Simulation summary

According to DFT (r2SCAN), the (10-2) surface of ordered BeGa0.5Al2.5SiN5 in #4 has a surface energy γ of 2.04 J/m².